crystal  symmetry  method  Fe orbital moment for magnetization along the a axis [μ_B]
Co₅Fe₃  No. 229  r2SCAN + SOC  0.046